Computed values

Within BEEF-vdW, 2H-gallium antimonide is found to have a cell volume of 122.5 Å³ and a number of formula units Z of 2.
Within DFT-PBEsol, rock-salt lithium bromide in Fm-3m, cubic is found to have a cell volume V of 158.3 Å³, a number of atoms in the cell of 8 and a volume per atom of 19.79 Å³.
Within PET-OMAD-S (machine-learned potential), Y3PtAl3Si2 in P-62m is found to have a volume of the conventional unit cell of 170.5 Å³ and a number of atoms in the cell of 9.
Within r2SCAN+rVV10, BiY4PTe2 in P2/m, monoclinic is found to have a cell volume V (Z = 1) of 223.8 Å³.
Within r2SCAN+D3(BJ), Sn2TeS6 in P-31m, trigonal is found to have a conventional cell volume (Z = 1) of 213.5 Å³.
ZnAuRu in P4/nmm, tetragonal was studied in DFT (r2SCAN), where its volume of the conventional unit cell (6 atoms) equals 89.52 Å³.
Hg4MgTe5 in I-4m2, tetragonal was studied in PET-OMat-S (machine-learned potential), where its unit cell volume equals 729.6 Å³ and its number of formula units Z equals 2.
Within DFT (r2SCAN), YK5O4 in I-42m, tetragonal is found to have a unit cell volume (20 atoms) of 428.8 Å³.
BaPbBr2F2 in P4mm was studied in DFT (r2SCAN), where its unit-cell volume (Z = 1) equals 143.2 Å³.
Within PBE+D3(BJ), LiC12 in P6/mmm is found to have a volume of the conventional unit cell (13 atoms) of 110.7 Å³ and a volume per atom of 8.517 Å³.
Al3In2BN6 in Cm, monoclinic was studied in PET-OMAD-S+D3(BJ) (machine-learned potential), where its unit cell volume equals 261.0 Å³ and its number of formula units Z equals 2.
Within DFT (r2SCAN), Ru2MnNb in Fm-3m, cubic is found to have a cell volume (Z = 4) of 236.6 Å³.
Within PBE+D3(BJ), CuH4GaO4 in P2/m is found to have a cell volume (Z = 1) of 84.52 Å³ and a volume per atom of 8.452 Å³.
TiRhCuSi2 in I-4m2 was studied in BEEF-vdW, where its cell volume V (Z = 2) equals 142.9 Å³.
Within DFT (r2SCAN), In4SeS4 in C2/m, monoclinic is found to have a unit cell volume (Z = 2) of 423.1 Å³.
Within PET-OMat-S (machine-learned potential), Nb4CN3 in Pm-3m, cubic is found to have a volume of the unit cell of 89.23 Å³ and a number of formula units Z of 1.
Within vdW-DF2, Ba2Sr2CuAgSb2 in P-4m2 is found to have a unit cell volume of 289.3 Å³ and a number of atoms in the cell of 8.
In3GaP4O16 in C2 was studied in DFT (r2SCAN), where its unit cell volume equals 454.2 Å³, its number of formula units Z equals 2 and its volume per atom equals 9.463 Å³.
Within PET-MAD-S 1.6 (machine-learned potential), silica (SiO2) in R32, rhombohedral is found to have a unit cell volume (hexagonal axes, 27 atoms) of 431.0 Å³ and a volume per atom of 15.96 Å³.
Within AM05, ordered Zr0.5Ti0.5C in Pmmn, orthorhombic is found to have a cell volume V of 90.78 Å³, a number of atoms in the cell of 8 and a volume per atom of 11.35 Å³.
Within DFT-PBEsol, W3VCrN5 in R3m (remark: not the ground state) is found to have a unit cell volume (hexagonal axes) of 282.5 Å³ and a number of formula units Z of 3.
La3AsTe2 in P6_3/mmc, hexagonal was studied in DFT (r2SCAN), where its volume of the unit cell equals 392.3 Å³ and its number of formula units Z equals 2.
CuAg3La20S32 in I-4, tetragonal was studied in r2SCANh, where its unit-cell volume (112 atoms) equals 2653 Å³ and its volume per atom equals 23.69 Å³.
Cs4SnGeSi2 in C2/c was studied in r2SCAN+rVV10, where its cell volume V equals 2495 Å³ and its number of atoms in the cell equals 64.
Al2In2Cu4S6TeSe in P1, triclinic was studied in DFT-PBEsol, where its conventional cell volume equals 331.8 Å³ and its number of formula units Z equals 1.
SiGe in Pmma, orthorhombic was studied in PET-OMAD-S (machine-learned potential), where its unit cell volume equals 84.95 Å³ and its number of formula units Z equals 2.
Within DFT (r2SCAN), PdAg2O2 in C2/m, monoclinic is found to have a unit cell volume (Z = 2) of 135.4 Å³.
Within DFT-PBEsol, LaTiN2 in R-3m is found to have a conventional cell volume (hexagonal axes) of 151.5 Å³ and a number of formula units Z of 3.
Within PET-MAD-S 1.6 (machine-learned potential), Nb2Pd3Se8 in Pbam, orthorhombic is found to have a volume of the conventional unit cell of 615.8 Å³ and a number of formula units Z of 2.
Within DFT-PBEsol, Bi2Ca5O2 in P4/mmm, tetragonal is found to have a cell volume of 212.1 Å³ and a number of formula units Z of 1.
Within DFT (LDA), AgNaO2 in C2/c, monoclinic is found to have a cell volume V (16 atoms) of 222.6 Å³.
Zr4HfS3Se7 in P3m1, trigonal was studied in optB88-vdW, where its unit cell volume equals 375.3 Å³, its number of formula units Z equals 1 and its volume per atom equals 25.02 Å³.